Calculations on L10 VRh with DFT-LDA yield a cell volume (Z = 1) of 25.74 Å³ and a volume per atom of 12.87 Å³. Calculations on K<sub>4</sub>Ge<sub>4</sub>As<sub>2</sub>SbP (space group Cm) with DFT (PBEsol) yield a volume of the conventional unit cell of 657.0 Å³ and a number of formula units Z of 2. With DFT (PBE), we obtain for V<sub>2</sub>Ga (space group I4/mcm) a unit cell volume (12 atoms) of 171.2 Å³ and a volume per atom of 14.27 Å³. With PET-OMat-S (machine-learned potential), we obtain for InBr (indium(I) bromide) (space group Fm-3m) a volume of the conventional unit cell (8 atoms) of 301.1 Å³. With DFT (PBEsol), we obtain for NbCo<sub>4</sub>Al<sub>3</sub> (space group I4/mmm) a volume of the conventional unit cell (Z = 2) of 192.8 Å³ and a volume per atom of 12.05 Å³. With DFT (PBEsol), we obtain for Hf<sub>2</sub>VNbO<sub>8</sub> (space group Pmm2) a unit cell volume (12 atoms) of 123.6 Å³. Calculations on PbO<sub>2</sub> (lead dioxide) (space group P4<sub>2</sub>/mnm) with DFT (PBEsol) yield a unit-cell volume of 93.90 Å³ and a number of atoms in the cell of 6. With DFT (PBEsol), we obtain for InAlSe<sub>2</sub> (space group P-1) a unit cell volume (8 atoms) of 206.8 Å³. With r2SCAN meta-GGA, we obtain for Mn<sub>2</sub>Fe<sub>2</sub>Co<sub>3</sub> (space group I4/mmm) a cell volume (14 atoms) of 157.7 Å³. With DFT (PBEsol), we obtain for CdZn<sub>3</sub>SSe<sub>3</sub> (space group R3m) a unit cell volume (hexagonal axes) of 550.4 Å³ and a number of formula units Z of 3. Calculations on Ni<sub>2</sub>Cu<sub>3</sub>Au<sub>3</sub> (space group P2/m) with DFT (PBEsol) yield a cell volume (Z = 1) of 107.6 Å³. With r2SCAN meta-GGA, we obtain for HfMn3P2 (space group I4mm) a unit cell volume of 164.8 Å³ and a number of formula units Z of 2. With r2SCAN+U, we obtain for MnFeSiO<sub>4</sub> (space group Pnma) a cell volume of 315.8 Å³ and a number of formula units Z of 4. Calculations on Ca<sub>4</sub>Se<sub>3</sub> (space group R-3m) with PET-OMAD-S (machine-learned potential) yield a unit-cell volume (hexagonal axes, 21 atoms) of 589.5 Å³. With HISS, we obtain for Co4Ni2Al5In (space group I4/mmm) a cell volume (24 atoms) of 282.7 Å³ and a volume per atom of 11.78 Å³. Calculations on Sc5SeTe4 (space group R-3m) with HSE06 hybrid DFT yield a unit cell volume (hexagonal axes) of 722.6 Å³, a number of formula units Z of 3 and a volume per atom of 24.09 Å³.